Simulation summary

rev-vdW-DF2 predicts that trigonal Pb5 S3 Sn1 Te3 in P3m1, No. 156 (uniaxial strain ε = -1.2% along [0001]) has a calculated minimum direct band gap of 0.405 eV. TASK gives monoclinic ordered BCl0.5Br2.5 in Pm, No. 6 (at a pressure of 8 GPa) a calculated minimum direct band gap of 4.227 eV. DD-PBE0 predicts that ZnHgO2 in C2/c (-1.5% biaxial strain in the (001) plane) has a calculated minimum direct band gap of 2.251 eV. HSE predicts that rhombohedral Ca3 Pb1 S8 Sr3 in R-3m, No. 166 has a calculated minimum direct band gap of 1.142 eV. DD-r2SCANH gives thiourea (CH4N2S) in Pnma, No. 62 (at a pressure of 4 GPa) a calculated minimum direct band gap of 5.471 eV. mTASK predicts that trigonal ordered TiMoSe2.5Te1.5 in P3m1, No. 156 (at the lattice parameters of W2Mo2Se5Te3) (remark: doubtful: the gap is so narrow that the bands may be crossed or inverted) has a calculated minimum direct band gap of 0.473 eV. HSE gives zinc-blende BeS in F-43m, No. 216 (under biaxial strain of +2% in the (110) plane) a calculated minimum direct band gap of 6.429 eV, a ΔE vs. the undeformed cell of 7.933 meV per atom and a ⟨σ∥⟩ (tension positive) of 4.328 GPa. HSE gives orthorhombic As3 Ga2 In1 in Cmc21, No. 36 a calculated minimum direct band gap of 0.866 eV. HSE gives Mg2AgGaSe4 in I-42m (+1.12% shear strain between [100] and [001]) a calculated minimum direct band gap of 2.479 eV. HSE12s predicts that kesterite-type Cu2ZnSiS4 has a calculated minimum direct band gap of 3.294 eV, a modulus of rigidity (Hill average) of 35.58 GPa, an E_Hill of 92.44 GPa, an elastic constant C11 of 106.3 GPa, an elastic constant C12 of 57.74 GPa and an elastic constant C13 of 63.35 GPa. Experimentally, Cu2ZnSiS4 (wurtz-stannite, Pmn21) has a smallest direct gap of 3.32 eV (300 K). mBEEF gives triclinic CH3N3O2Se in P-1, No. 2 (under biaxial strain of +0.8% in the (010) plane) a calculated minimum direct band gap of 4.197 eV. HSEsol predicts that rhombohedral In1 S1 Se1 Y1 in R3m, No. 160 has a calculated minimum direct band gap of 2.377 eV.